With DD-RSH-CAM with spin-orbit coupling, we obtain for BaLaF5 (C2/c) a calculated DD-RSH-CAM direct–fundamental gap difference Eg,dir − Eg of 0.04 eV.